Calculated properties

orthorhombic Sc6Rh5Si (scandium rhodium silicide) (Cmmm) by r²SCAN → E_hull 82 meV/atom, E_coh 5.64 eV/atom, Fermi-level density of states 0.36 per eV per atom, band value of the electronic specific heat coefficient 10.1 mJ/(mol K²), density 6.69 g/cm3
rhombohedral VZrCN (R-3m) by PBEsol+DMFT → linear specific heat coefficient γ 5.536 mJ/(mol K²)
tetragonal Fe-Rh-Pt compound FeRhPt2 (P4/mmm) by r²SCAN → E_hull 74 meV/atom, E_coh 5.56 eV/atom, Fermi-level density of states 0.66 per eV per atom, band value of the electronic specific heat coefficient 6.28 mJ/(mol K²), density 15.91 g/cm3, ΔE_f with SOC -0.186 eV/atom
Mg4Zn2In (R-3m) by r²SCAN → E_hull 117 meV/atom, E_coh 1.76 eV/atom, Fermi-level density of states 0.38 per eV per atom, band value of the electronic specific heat coefficient 6.30 mJ/(mol K²), density 3.93 g/cm3
orthorhombic BaSr2NbO5 (barium strontium niobium oxide) (Immm) by r²SCAN → E_hull 63 meV/atom, E_coh 5.91 eV/atom, Fermi-level density of states 0.24 per eV per atom, band value of the electronic specific heat coefficient 5.13 mJ/(mol K²), density 5.62 g/cm3
a-SnO2-In2O3-SiO2-Ga2O3 (molar ratio 59.5:10.7:21.4:8.3) by r²SCAN+rVV10 (remark: a learned potential made the glass) → S_vib at room temperature 2.25 k_B per atom, zero-point vibrational energy 74.6 meV/atom
ScMg2Rh2 (Cmmm) by r²SCAN → E_hull 72 meV/atom, E_coh 4.30 eV/atom, Fermi-level density of states 0.31 per eV per atom, band value of the electronic specific heat coefficient 3.65 mJ/(mol K²), density 5.54 g/cm3
trigonal V2Pt3S4Se6 (P3m1), -1.5% biaxial strain in the (0001) plane by PBEsol+DMFT → linear specific heat coefficient γ 85.25 mJ/(mol K²)
tetragonal Co-Zn compound CoZn4 (I4/m) by r²SCAN → E_hull 40 meV/atom, E_coh 2.15 eV/atom, Fermi-level density of states 0.14 per eV per atom, band value of the electronic specific heat coefficient 1.65 mJ/(mol K²), density 8.21 g/cm3
tetragonal SrCuO2, at 4 GPa by PBEsol+DMFT → linear specific heat coefficient γ 2.856 mJ/(mol K²)
tetragonal Sr2MnRh4As3 (strontium manganese rhodium arsenide) (P-4m2) by r²SCAN → E_hull 24 meV/atom, E_coh 4.53 eV/atom, Fermi-level density of states 0.47 per eV per atom, band value of the electronic specific heat coefficient 11.2 mJ/(mol K²), density 7.78 g/cm3
AuGa2 by r²SCAN → relative volume of formation 1.47 %, energy of formation ΔE_f -65.1 kJ/mol, E(compound) − E(competing phases) -23.1 kJ/mol
monoclinic CsRbHf4Zr4N10 (P2/m) by r²SCAN+rVV10, harmonic → ratio of the frequencies just above and just below the lowest phonon gap in r2SCAN (1 for a gapless spectrum) 1.3, zero-point energy (r2SCAN) 59.8 meV/atom, vibrational entropy S_vib at 298 K (r2SCAN) 438 J/(mol K)
rhombohedral Mn2AlCr3S8 (manganese aluminum chromium sulfide) (R-3m) by r²SCAN → 50 K vibrational entropy 17 J/(mol K), 100 K vibrational entropy 78 J/(mol K), 200 K vibrational entropy 223 J/(mol K), 298 K vibrational entropy 337 J/(mol K), 600 K vibrational entropy 566 J/(mol K), 1000 K vibrational entropy 741 J/(mol K)
monoclinic Pd-Al-Bi compound Pd8Al2Bi (Cm) by r²SCAN → E_hull 80 meV/atom, E_coh 4.31 eV/atom, Fermi-level density of states 0.41 per eV per atom, band value of the electronic specific heat coefficient 10.7 mJ/(mol K²), density 10.54 g/cm3, ΔE_f with SOC -0.450 eV/atom
monoclinic Sr2InBiP (strontium indium bismuth phosphide) (P2_1/m) by r²SCAN+rVV10 → E_hull 110 meV/atom, E_coh 3.41 eV/atom, Fermi-level density of states 0.41 per eV per atom, band value of the electronic specific heat coefficient 4.85 mJ/(mol K²), density 5.27 g/cm3, ΔE_f with SOC -0.879 eV/atom
monoclinic ordered PdSn0.75Si0.25 (Pm) by r²SCAN → E_hull 35 meV/atom, E_coh 4.33 eV/atom, Fermi-level density of states 0.26 per eV per atom, band value of the electronic specific heat coefficient 1.22 mJ/(mol K²), density 9.15 g/cm3, ΔE_f with SOC -0.468 eV/atom
LaCo3Pd2 (Cmmm), -1% uniaxial strain along [010] by PBEsol+DMFT → linear specific heat coefficient γ 146.28 mJ/(mol K²)
tetragonal Ba2ScPd3As4 (barium scandium palladium arsenide) (P-4m2) by r²SCAN → E_hull 46 meV/atom, E_coh 4.21 eV/atom, Fermi-level density of states 0.33 per eV per atom, band value of the electronic specific heat coefficient 7.8 mJ/(mol K²), density 7.06 g/cm3
Cu4Al with 3 of 16 Cu atoms replaced by Ni and 1 of 4 Al atoms by In by r²SCAN (remark: it fails the test of stability) → relative volume of formation -2.49 %, energy of formation ΔE_f -0.0987 eV/atom, E(compound) − E(competing phases) 0.11 eV/atom
Ta40Ti36Si24 amorphous alloy by r²SCAN (remark: a learned potential made the glass) → S_vib at room temperature 3.70 k_B per atom, zero-point vibrational energy 37.7 meV/atom
tetragonal Ba-Rh-Ir-Sn compound BaRhIrSn2 (P4/nmm) by PBEsol+DMFT → linear specific heat coefficient γ 11.610 mJ/(mol K²)
monoclinic Ba3P14 (barium phosphide) (P2_1/c) by r²SCAN → 50 K vibrational entropy 82 J/(mol K), 100 K vibrational entropy 192 J/(mol K), 200 K vibrational entropy 376 J/(mol K), 298 K vibrational entropy 513 J/(mol K), 600 K vibrational entropy 787 J/(mol K), 1000 K vibrational entropy 1000 J/(mol K)
hexagonal TaW4MoN6 (tantalum tungsten molybdenum nitride) (P-6m2) by PBEsol+DMFT → linear specific heat coefficient γ 14.15 mJ/(mol K²)
orthorhombic SrFe2AsN (Cmcm) by r²SCAN → E_hull 37 meV/atom, E_coh 4.37 eV/atom, Fermi-level density of states 0.11 per eV per atom, band value of the electronic specific heat coefficient 1.30 mJ/(mol K²), density 6.15 g/cm3
tetragonal Ta-Ni-Pt compound TaNi2Pt (I-4m2) by r²SCAN → E_hull 0.0 meV/atom, E_coh 6.27 eV/atom, Fermi-level density of states 0.41 per eV per atom, band value of the electronic specific heat coefficient 3.84 mJ/(mol K²), density 15.41 g/cm3, ΔE_f with SOC -0.539 eV/atom
cubic Yb-Cu-Cd compound YbCu4Cd (F-43m) by r²SCAN → E_hull 0.0 meV/atom, E_coh 3.32 eV/atom, Fermi-level density of states 0.72 per eV per atom, band value of the electronic specific heat coefficient 10.20 mJ/(mol K²), density 9.89 g/cm3, ΔE_f with SOC -0.223 eV/atom
LaAgO3 (R-3c) by r²SCAN → E_hull 121 meV/atom, E_coh 4.94 eV/atom, Fermi-level density of states 0.16 per eV per atom, band value of the electronic specific heat coefficient 1.90 mJ/(mol K²), density 7.26 g/cm3
Sc4GeCBi (Cmcm) by r²SCAN → E_hull 20 meV/atom, E_coh 5.11 eV/atom, Fermi-level density of states 0.69 per eV per atom, band value of the electronic specific heat coefficient 11.41 mJ/(mol K²), density 5.50 g/cm3, ΔE_f with SOC -0.828 eV/atom
La2NTe (P4/nmm) by r²SCAN+rVV10 → E_hull 0.0 meV/atom, E_coh 5.70 eV/atom, Fermi-level density of states 0.45 per eV per atom, band value of the electronic specific heat coefficient 4.28 mJ/(mol K²), density 6.61 g/cm3, ΔE_f with SOC -1.753 eV/atom
cubic Mn2Ir6B (manganese iridium boride) (Fm-3m) by r²SCAN → E_hull 35 meV/atom, E_coh 6.42 eV/atom, Fermi-level density of states 0.68 per eV per atom, band value of the electronic specific heat coefficient 14.49 mJ/(mol K²), density 17.26 g/cm3, ΔE_f with SOC -0.249 eV/atom
monoclinic Zn2Sc2O5 (zinc scandium oxide) (Pc) by PET-MAD, harmonic, on a structure that the potential relaxed and DFT didn't → ω_upper/ω_lower of the lowest phonon gap (MLIP, 1 if none) 1, MLIP zero-point energy E_ZPE 64.1 meV/atom, S_vib (298 K, MLIP) 170.1 J/(mol K)